Calculated properties

Sr2Cu0.5Pd0.5O3 (Immm), random alloy by DFT (r2SCAN) → energy of formation -2.30 eV/atom